## Ni2MnO4 (Cmmm), temperature: 300
Boltzmann equation in r2SCAN+U results
remark: without scattering by spins
r2SCAN+U direction-averaged lattice thermal conductivity κL at room temperature: 18.3 W/m-K
r2SCAN+U BTE phonon thermal conductivity κph in the direction of poorest heat conduction at room temperature: 12.61 W/m-K
ratio of maximum to minimum directional lattice thermal conductivity at room temperature from the Boltzmann transport equation with r2SCAN+U: 2.27